| Compound | Space group | Functional | Remark | Total magnetic moment per formula unit [μB] |
|---|---|---|---|---|
| TaCoB2 | Pnma | r²SCAN | - | 0.00 |
| Cs2PuBr5Cl | #8 | PBEsol+U | other calculations of this phase find no net moment | 4.00 |
| Sr2NiPtO6 | #12 | r²SCAN+U | the magnetic order is undecided | 0.00 |
| Ba2VO4 | #14 | r²SCAN+U | the magnetic order is undecided | 0.00 |
| LiMn2F7 | #15 | r²SCAN | - | 8.0 |
| MnGa2 | #191 | HSE | - | 0.00 |
| NaCl-type SmBi | - | r²SCAN+rVV10 | 4f moments left out | 0.00 |
| Zn2Co2N | #123 | DFT-LDA | other calculations of this phase find no net moment | 1.04 |
| Mn2Rh2SbIn3 | #6 | GGA-PBE | - | 0.00 |
| ErPdP | #62 | r²SCAN | 4f moments left out | 0.00 |
| Mo3PN4 | #112 | r²SCAN+rVV10 | - | 0.20 |
| Ca2CdZnS4 | #121 | r²SCAN | - | 0.00 |